Simulation summary

Co3Cu7 [Cm] was studied in PBEsol, where its unit cell volume (20 atoms) equals 221.3 Å³ and its volume per atom equals 11.06 Å³.
Within r2SCAN, GaIr2OsMn4 [P4/mmm, no. 123] is found to have a unit cell volume of 110.2 Å³ and a number of formula units Z of 1.
Within PBE, FeTi2P2 [I-42d, no. 122] is found to have a unit cell volume (Z = 4) of 294.8 Å³ and a volume per atom of 14.74 Å³.
HgPbO3 [R-3c, no. 167] was studied in r2SCAN, where its unit cell volume (hexagonal axes) equals 422.4 Å³, its number of atoms in the cell equals 30 and its volume per atom equals 14.08 Å³.
Within PBE+U, Fe3Eu4B6 [R-3m, no. 166] is found to have a unit cell volume (hexagonal axes) of 571.7 Å³, a number of atoms in the cell of 39 and a volume per atom of 14.66 Å³.
Al47MnSc16 [I4/mmm, no. 139] was studied in PBEsol, where its unit cell volume equals 2156 Å³, its number of formula units Z equals 2 and its volume per atom equals 16.84 Å³.
Nb3TiC3 [R3m, no. 160] was studied in r2SCAN, where its unit cell volume (hexagonal axes, 21 atoms) equals 257.9 Å³ and its volume per atom equals 12.28 Å³.
Na3Li3P2 [P3m1] was studied in PBE, where its unit cell volume equals 155.9 Å³, its number of formula units Z equals 1 and its volume per atom equals 19.48 Å³.
Pb4H6Cl10Si4 [P-1, no. 2] was studied in HSE06+D3(BJ), where its unit cell volume (Z = 1) equals 593.5 Å³.
Within PBE, Bi4KO6I [P6/mmm, no. 191] is found to have a unit cell volume of 328.8 Å³, a number of atoms in the cell of 12 and a volume per atom of 27.40 Å³.
Cr2CuSe3Cl [Ima2, no. 46] was studied in r2SCAN, where its unit cell volume equals 565.3 Å³, its number of formula units Z equals 4 and its volume per atom equals 20.19 Å³.
YFeNiSi2 [I-4m2] was studied in PBEsol, where its unit cell volume equals 144.1 Å³, its number of atoms in the cell equals 10 and its volume per atom equals 14.41 Å³.
CuCs2BrCl6 [I4/mmm, no. 139] was studied in r²SCAN+rVV10, where its unit cell volume (20 atoms) equals 587.2 Å³ and its volume per atom equals 29.36 Å³.
Within r2SCAN, Pd5Ba2As3 [Ibam, no. 72] is found to have a unit cell volume (40 atoms) of 848.4 Å³.
Within r2SCAN, GaYAs2 [Pna21, no. 33] is found to have a unit cell volume (16 atoms) of 378.7 Å³.
Within PBEsol, TiSi2O6 [C222, no. 21] is found to have a unit cell volume of 281.2 Å³, a number of atoms in the cell of 18 and a volume per atom of 15.62 Å³.
Within r2SCAN, Mg2Cd2Se2TeS [P1] is found to have a unit cell volume of 225.2 Å³ and a number of atoms in the cell of 8.
lithium superoxide [Fd-3m, no. 227] was studied in WC, where its unit cell volume (48 atoms) equals 776.8 Å³ and its volume per atom equals 16.18 Å³.
CoReGe [P63/mmc, no. 194] was studied in HSE06, where its unit cell volume equals 75.86 Å³ and its number of atoms in the cell equals 6.
Within SOGGA, Zr3MgC2 [P63/mmc, no. 194] is found to have a unit cell volume (Z = 2) of 200.0 Å³.
Within SevenNet-0 (machine-learned potential), CuAu-ordered AlGaN2 is found to have a unit cell volume of 44.69 Å³ and a number of formula units Z of 1.
Within r2SCAN, CoVTi [Amm2, no. 38] is found to have a unit cell volume of 317.8 Å³ and a number of formula units Z of 8.
Within PBEsol, Ni2RuIrSi2 [P4mm, no. 99] is found to have a unit cell volume (Z = 1) of 72.47 Å³.
YRh3B2 [P6/mmm] was studied in vdW-DF2, where its unit cell volume equals 85.89 Å³ and its number of atoms in the cell equals 6.
TiSbTe4 [P-3, no. 147] was studied in r²SCAN+rVV10, where its unit cell volume (Z = 12) equals 2253 Å³.
ZnNiY2C [P4/mmm, no. 123] was studied in HSE06, where its unit cell volume equals 90.66 Å³ and its number of atoms in the cell equals 5.
face-centered cubic iridium was studied in LAK, where its unit cell volume equals 58.54 Å³, its number of atoms in the cell equals 4 and its volume per atom equals 14.63 Å³.
Within HSE06, Co3Mn [R-3m, no. 166] is found to have a unit cell volume (hexagonal axes, Z = 3) of 155.0 Å³.
Th2Y7C3N3F6 [Cm, no. 8] was studied in r2SCAN, where its unit cell volume equals 640.1 Å³ and its number of atoms in the cell equals 42.
Within LDA, MgCaTe2 [P4/mmm] is found to have a unit cell volume of 110.9 Å³ and a number of atoms in the cell of 4.
Within r²SCAN+rVV10, AuCs2Br [P4/mmm, no. 123] is found to have a unit cell volume of 151.8 Å³, a number of atoms in the cell of 4 and a volume per atom of 37.94 Å³.
Within PET-OMat-S (machine-learned potential), PtHfS2Se2 [Imm2, no. 44] is found to have a unit cell volume (Z = 4) of 550.7 Å³.